r2SCAN+rVV10 run on monoclinic C14H14Br2NbO4 [C2/c] finished: E_above_hull = 233 meV per atom, cohesive energy (E_coh) = 4.96 eV/atom, ρ = 2.26 g cm⁻³